Calculated properties

Task: estimate the r2SCAN+rVV10 result for Ba₂SrMg₂P₄ [C2/m].
Answer: hole conductivity effective mass (directional harmonic mean) 0.435 mₑ

Q: What does r²SCAN give for the (101̄4) surface of Ba₃SrNb₂O₉ [P6₃/m] (top layer 2 O, then O, from the bulk band edges)?
A: The surface ionization potential (IP) is 5.61 eV.

Task: estimate the r2SCAN+rVV10 result for In–Sb–Te–Se glass (11 at.% In, 57 at.% Sb, 18 at.% Te and 14 at.% Se) (remark: a learned potential made the glass).
Answer: harmonic lattice specific heat C_V at 500 K 0.213 J/(g K) and harmonic lattice specific heat C_V at 600 K 0.214 J/(g K)

Task: estimate the r2SCAN + SOC result for ordered Ga₀.₇₅Al₀.₂₅Sb [P4̄3m] (remark: The undoped crystal's own electrons and holes change the coefficient by 10 μV/K or more up to 10¹⁸ per cm³ at 600 K and up to 10¹⁹ at 900 K, and the second set's often at heavier doping and lower temperature too. Those values, of which some even have their sign reversed, hang on the gap, and on giving electrons and holes the same relaxation time. r2SCAN usually makes a gap too narrow. HSE06 gives these bands a gap of 0.83 eV).
Answer: intrinsic carrier concentration n_i at T = 300 K 2.4e+14 cm^-3, intrinsic carrier concentration n_i at T = 600 K 1.2e+17 cm^-3 and intrinsic carrier concentration n_i at T = 900 K 1.4e+18 cm^-3